Computed values

YCrSnO6 in Cc by r2SCAN+U shifted to the HSE06 gap -> calculated onset–gap separation (E_onset − E_gap) 0.12 eV, direct absorption onset at α = 10 μm⁻¹ 1.99 eV, α at 589 nm (direct transitions only) 29 per μm, ideal solar cell efficiency η (thickness L = 0.5 μm, direct absorption) 24.1 %
monoclinic Cs₃Bi₂NpS₆ in C2/m by r2SCAN+rVV10 shifted to the HSE06 gap -> calculated onset–gap separation (E_onset − E_gap) 0.49 eV, direct absorption onset at α = 10 μm⁻¹ 3.99 eV, α at 589 nm (direct transitions only) 0.020 per μm, ideal solar cell efficiency η (thickness L = 0.5 μm, direct absorption) 11.1 %